orthorhombic ordered Sn0.25Ge0.75O2 (Immm, orthorhombic); DFT (PBE); energy of mixing from SnO2 and GeO2 in the P42/mnm structure 34.82 meV/atom